formula & space group & method & result \\
\hline
Th2TaNbN6 & P21/c & r2SCAN shifted to the HSE06 gap & computed optical absorption onset relative to E$_{g}$ 0.18 eV; direct-transition absorption onset at α = 10 × 10⁴ cm⁻¹ 1.87 eV; α$_{dir}$(589 nm) 22 per μm; ideal solar conversion efficiency of a 0.5 micron thick PV cell without phonon-assisted absorption 28.4 % \\
Bi4 Se3 Te3 & R3m, rhombohedral & r2SCAN+rVV10 shifted to the HSE06 gap & computed optical absorption onset relative to E$_{g}$ 0.26 eV; direct-transition absorption onset at α = 10 × 10⁴ cm⁻¹ 1.58 eV; α$_{dir}$(589 nm) 38 per μm; ideal solar conversion efficiency of a 0.5 micron thick PV cell without phonon-assisted absorption 16.9 % \\
ZnSn2Se4 & C2 & r2SCAN+rVV10 shifted to the HSE06 gap & computed optical absorption onset relative to E$_{g}$ 0.73 eV; direct-transition absorption onset at α = 10 × 10⁴ cm⁻¹ 1.41 eV; ideal solar conversion efficiency of a 0.5 micron thick PV cell without phonon-assisted absorption 8.6 % \\
As1 H2 Rb1 & Pmmn, orthorhombic & r2SCAN shifted to the HSE06 gap & computed optical absorption onset relative to E$_{g}$ 0.04 eV; direct-transition absorption onset at α = 10 × 10⁴ cm⁻¹ 3.45 eV; α$_{dir}$(589 nm) 0.00 per μm; ideal solar conversion efficiency of a 0.5 micron thick PV cell without phonon-assisted absorption 12.1 % \\
Ba1 Mn2 Se3 & Cmcm, orthorhombic & r2SCAN+rVV10 shifted to the HSE06 gap & computed optical absorption onset relative to E$_{g}$ 0.34 eV; direct-transition absorption onset at α = 10 × 10⁴ cm⁻¹ 3.16 eV; α$_{dir}$(589 nm) 0.00 per μm; ideal solar conversion efficiency of a 0.5 micron thick PV cell without phonon-assisted absorption 11.7 % \\
Hf1 Na2 Se6 Y2 & C2/m, monoclinic & r2SCAN+rVV10 shifted to the HSE06 gap & computed optical absorption onset relative to E$_{g}$ 0.82 eV; direct-transition absorption onset at α = 10 × 10⁴ cm⁻¹ 3.25 eV; α$_{dir}$(589 nm) 0.00 per μm; ideal solar conversion efficiency of a 0.5 micron thick PV cell without phonon-assisted absorption 2.9 % \\
K1 Li1 Te3 U1 & Cmcm, orthorhombic & r2SCAN+rVV10 shifted to the HSE06 gap & computed optical absorption onset relative to E$_{g}$ 0.24 eV; direct-transition absorption onset at α = 10 × 10⁴ cm⁻¹ 2.09 eV; α$_{dir}$(589 nm) 12 per μm; ideal solar conversion efficiency of a 0.5 micron thick PV cell without phonon-assisted absorption 20.2 % \\
Au1 Cs1 F6 K1 & Cm, monoclinic & r2SCAN shifted to the HSE06 gap & computed optical absorption onset relative to E$_{g}$ 0.03 eV; direct-transition absorption onset at α = 10 × 10⁴ cm⁻¹ 4.62 eV; α$_{dir}$(589 nm) 0.00 per μm; ideal solar conversion efficiency of a 0.5 micron thick PV cell without phonon-assisted absorption 5.0 % \\
Cr1 In1 Se4 Zn1 & Imma, orthorhombic & r2SCAN shifted to the HSE06 gap & computed optical absorption onset relative to E$_{g}$ 0.26 eV; direct-transition absorption onset at α = 10 × 10⁴ cm⁻¹ 2.33 eV; α$_{dir}$(589 nm) 3.9 per μm; ideal solar conversion efficiency of a 0.5 micron thick PV cell without phonon-assisted absorption 21.3 % \\
Bi1 Ga1 Ir2 S6 & P2$_{1}$/m, monoclinic & r2SCAN shifted to the HSE06 gap with spin–orbit coupling & computed optical absorption onset relative to E$_{g}$ 0.13 eV; direct-transition absorption onset at α = 10 × 10⁴ cm⁻¹ 2.12 eV; α$_{dir}$(589 nm) 9.8 per μm; ideal solar conversion efficiency of a 0.5 micron thick PV cell without phonon-assisted absorption 26.1 % \\
O8 Pa1 Sc1 V2 & I$\bar{4}$, tetragonal & r2SCAN shifted to the HSE06 gap & computed optical absorption onset relative to E$_{g}$ 0.15 eV; direct-transition absorption onset at α = 10 × 10⁴ cm⁻¹ 2.45 eV; α$_{dir}$(589 nm) 0.00 per μm; ideal solar conversion efficiency of a 0.5 micron thick PV cell without phonon-assisted absorption 15.0 % \\
Fe2 Mg1 O6 Sb1 & P1, triclinic & r2SCAN+U shifted to the HSE06 gap & computed optical absorption onset relative to E$_{g}$ 1.22 eV; direct-transition absorption onset at α = 10 × 10⁴ cm⁻¹ 2.85 eV; α$_{dir}$(589 nm) 0.00 per μm; ideal solar conversion efficiency of a 0.5 micron thick PV cell without phonon-assisted absorption 5.1 % \\
Br6 Cd1 In2 Sn1 & P4mm, tetragonal & r2SCAN+rVV10 shifted to the HSE06 gap & computed optical absorption onset relative to E$_{g}$ 0.92 eV; direct-transition absorption onset at α = 10 × 10⁴ cm⁻¹ 2.75 eV; α$_{dir}$(589 nm) 0.00 per μm; ideal solar conversion efficiency of a 0.5 micron thick PV cell without phonon-assisted absorption 6.3 % \\
Br1 H2 Lu1 & R$\bar{3}$m, rhombohedral & r2SCAN+rVV10 shifted to the HSE06 gap & computed optical absorption onset relative to E$_{g}$ 0.42 eV; direct-transition absorption onset at α = 10 × 10⁴ cm⁻¹ 2.78 eV; α$_{dir}$(589 nm) 0.00 per μm; ideal solar conversion efficiency of a 0.5 micron thick PV cell without phonon-assisted absorption 6.7 % \\
Fe1 S3 Ti1 Tl1 & P$\bar{1}$, triclinic & r2SCAN shifted to the HSE06 gap & computed optical absorption onset relative to E$_{g}$ 0.01 eV; direct-transition absorption onset at α = 10 × 10⁴ cm⁻¹ 1.20 eV; α$_{dir}$(589 nm) 15 per μm; ideal solar conversion efficiency of a 0.5 micron thick PV cell without phonon-assisted absorption 33.1 % \\
Ag2 Cr1 O5 & C2/c, monoclinic & r2SCAN shifted to the HSE06 gap & computed optical absorption onset relative to E$_{g}$ 0.05 eV; direct-transition absorption onset at α = 10 × 10⁴ cm⁻¹ 0.85 eV; α$_{dir}$(589 nm) 23 per μm; ideal solar conversion efficiency of a 0.5 micron thick PV cell without phonon-assisted absorption 24.8 % \\